crystal & space group & method & result \\
\hline
Al$_5$Hf$_2$Mg & Pbam & r²SCAN & net magnetic moment 0.00 μB per formula unit \\
PbFe12O19 & P63/mmc & r²SCAN & magnetic moment 20.00 μB per formula unit \\
LaYH4 & P4/mmm & r²SCAN & magnetic moment per formula unit 0.00 μB \\
CuMnRb$_2$Se$_4$ & Fddd & r2SCAN+rVV10 & net magnetic moment 2.0 μB per formula unit \\